Tl<sub>3</sub>Sc<sub>3</sub>PaS<sub>8</sub> [R-3m] was studied in r2SCAN+rVV10, where its net moment equals 0.00 μB per atom.
Within r2SCAN+U+rVV10 shifted to the HSE06 gap, RbCdVCl<sub>6</sub> [C2] is found to have an onset of direct absorption at 1 per μm of 3.19 eV, a calculated onset above band gap of 0.13 eV, an onset of direct absorption at 10 per μm of 5.44 eV, a direct absorption at 589 nm of 0.00 per μm and an efficiency of an ideal solar cell 0.5 μm thick by direct absorption of 0.7 %.